{"compound": "amorphous B63N20H17 (2.378 g/cc)", "method": "r2SCAN", "remark": "a learned potential made the glass", "total dielectric constant (electronic + ionic)": 9.406}
{"compound": "amorphous Ge19Se81", "method": "r2SCAN", "remark": "a learned potential made the glass", "total dielectric constant (electronic + ionic)": 7.709}
{"compound": "a-Si₀.₉₁B₀.₀₉O₀.₄₂N₁.₀₂", "method": "r2SCAN", "remark": "a learned potential made the glass", "total dielectric constant (electronic + ionic)": 7.310}
{"compound": "amorphous 92HfO2–8BaO (mol%)", "method": "r2SCAN", "remark": "a learned potential made the glass", "total dielectric constant (electronic + ionic)": 19.0}
{"compound": "amorphous In55Sn24Ga21 oxide", "method": "r2SCAN", "remark": "a learned potential made the glass", "total dielectric constant (electronic + ionic)": 14.138}
{"compound": "amorphous Si0.65Mg0.35O0.567N0.722", "method": "r2SCAN", "remark": "a learned potential made the glass", "total dielectric constant (electronic + ionic)": 8.563}
{"compound": "amorphous Zr58Ta36Ti6 oxide", "method": "r2SCAN", "remark": "a learned potential made the glass", "total dielectric constant (electronic + ionic)": 20.631}
{"compound": "amorphous Y0.36Zr0.35La0.29O1.001N0.45", "method": "r2SCAN", "remark": "a learned potential made the glass", "total dielectric constant (electronic + ionic)": 23.711}